Simulation summary

[HSE06] (011̄) C₁₈H₁₀CuN₄O₄ surface (space group P1̄, no. 2), top layer H (out of CuCONH), then CH, CH (out of C₂H), C (out of C₂H), N, C, CuCON (out of CuCONH) and C, from the bulk band edges: surface electron affinity (EA) = 2.94 eV
[HSE06] Bi₂PdO₄ (bismuth palladium oxide) (space group P4/ncc, no. 130), (001) surface, top layer PdO₄, then 4 Bi, from the bulk band edges: surface electron affinity (EA) = 3.42 eV